LiMgFeO$_3$ [Imm2, #44] | LMBJ | largest atomic spin magnetic moment: 4.089 Bohr magnetons
TiVO4 [P21/m], (010) surface, 11.0 Å film | HSE06 | largest atomic spin magnetic moment: 1.490 Bohr magnetons